SnMoTe4 (P2/m) | rev-vdW-DF2 | unit cell volume (6 atoms) 172.4 Å³
SrZrO3 (Amm2) | PBEsol | unit cell volume 140.9 Å³ | number of formula units Z 2
B2 CsBr | PBEsol | unit cell volume 76.59 Å³ | number of formula units Z 1
Ta5Pt (C2/m) | r²SCAN | unit cell volume 209.5 Å³ | number of atoms in the cell 12
CaSnSiO5 (C2/c) | r2SCANh | unit cell volume (32 atoms) 389.4 Å³
Hf3Au4Sn4 (I-42m) | r²SCAN | unit cell volume (Z = 2) 527.6 Å³
ScGaO3 (C2/m) | SevenNet-l3i5 (machine-learned potential) | unit cell volume 227.6 Å³ | number of atoms in the cell 20
Na2ZnF4 (I4/mmm) | PBEsol | unit cell volume (14 atoms) 186.7 Å³
Pt2HgCoO4 (P2/m) | PBEsol | unit cell volume (8 atoms) 97.36 Å³
PbO (I4/m) | LDA | unit cell volume (16 atoms) 336.0 Å³
SiO2 (I4/mcm) | HSE06 | unit cell volume 167.4 Å³ | number of formula units Z 4 | volume per atom 13.95 Å³
Cu3VSe4 (I-42m) | r²SCAN | unit cell volume (Z = 2) 332.4 Å³
Sn3Ge2 (Cm) | revTPSS | unit cell volume 467.7 Å³ | number of formula units Z 4 | volume per atom 23.38 Å³
VFeCoSi (F-43m) | SevenNet-l3i5 (machine-learned potential) | unit cell volume 181.3 Å³ | number of atoms in the cell 16 | volume per atom 11.33 Å³
Sn2GeSi (R3m) | r2SCAN+D3(BJ) | unit cell volume (hexagonal axes) 335.2 Å³ | number of formula units Z 3 | volume per atom 27.93 Å³
Zn8Ti7NbF48 (R-3) | r2SCAN0 | unit cell volume (hexagonal axes, 192 atoms) 2536 Å³
Ca4HfPtO8 (P2/m) | PET-OMAD-S (machine-learned potential) | unit cell volume (14 atoms) 176.4 Å³ | volume per atom 12.60 Å³
SrNi2Sn2 (P4/nmm) | r²SCAN | unit cell volume 207.2 Å³ | number of atoms in the cell 10 | volume per atom 20.72 Å³
VGaAl (I4/mmm) | r²SCAN | unit cell volume 182.5 Å³ | number of atoms in the cell 12 | volume per atom 15.21 Å³
MgZn2O3 (Imm2) | PET-OMAD-S (machine-learned potential) | unit cell volume (Z = 2) 142.1 Å³
NaInCl3 (R3) | r2SCAN+rVV10 | unit cell volume (hexagonal axes, Z = 6) 801.0 Å³
Na2ZnTi3O8 (R3m) | r²SCAN | unit cell volume (hexagonal axes) 516.6 Å³ | number of atoms in the cell 42
D022 TiAl3 | optB88-vdW | unit cell volume (8 atoms) 127.3 Å³
KSbO3 (Fd-3m) | r2SCAN+rVV10 | unit cell volume 1146 Å³ | number of atoms in the cell 80
MgHfO3 (R3c) | PET-OMat-S (machine-learned potential) | unit cell volume (hexagonal axes) 348.1 Å³ | number of atoms in the cell 30
MoCo4Rh2Ga (P4/mmm) | r²SCAN | unit cell volume 96.48 Å³ | number of formula units Z 1
Li3AuS2 (R-3c) | r2SCAN+rVV10 | unit cell volume (hexagonal axes, 36 atoms) 613.1 Å³
CdZn3TeSSe2 (Amm2) | r²SCAN | unit cell volume 397.3 Å³ | number of atoms in the cell 16
Sr4NiZn3 (Pmm2) | r²SCAN | unit cell volume (8 atoms) 239.0 Å³ | volume per atom 29.88 Å³
Fe6Al2O (Fm-3m) | PBEsol | unit cell volume (36 atoms) 382.9 Å³ | volume per atom 10.64 Å³
Sr4TaO6 (P4/mmm) | r²SCAN | unit cell volume 352.4 Å³ | number of formula units Z 2
Hf2SiN4 (R3m) | PBE | unit cell volume (hexagonal axes) 489.0 Å³ | number of formula units Z 6